DFT results

1. CaAsO3 (P1): r2SCAN hole mass (at 11° from [111]) 1.4 m_e, hole mass (at 20° from [1−10]) 3.1 m_e, hole mass (at 2° from [11−1]) 6.7 m_e
2. Gd₄C₂Br₃ (Pnma): r2SCAN Curie Weiss temperature 155 K